Simulation summary

formula, symmetry, case, method, remark, highest zone-center phonon [cm⁻¹]
VClBr3, Pmn21, at 3 GPa, rVV10, without LO-TO splitting, 456